r2SCAN run on CCsO4Pb [Cm] finished: mass per unit volume = 5.26 g/cc, energy above the convex hull of competing phases = 40 meV per atom, cohesive energy = 4.73 eV atom⁻¹
r2SCAN run on RhOF [P42/m] finished: mass per unit volume = 6.66 g/cc, energy above the convex hull of competing phases = 20 meV per atom, cohesive energy = 4.33 eV atom⁻¹
r2SCAN run on galena (PbS) [Fm-3m] finished: formation energy from the elements = -0.69 eV atom⁻¹; vs experiment: formation enthalpy = -100 kJ/mol, or -0.518 eV/atom (298 K)
PBEsol run on BaFe2OS2 [Pmmn], (100) facet, t_film = 7.7 Å finished: surface energy per unit area = 0.50 J/m^2